Simulation summary

Compound, Symmetry, System, Method, Theoretical band gap [eV]
Sr2CAs2ClBr, "Cm, No. 8", uniaxial [010] strain of -1.5%, PBEsol, 1.03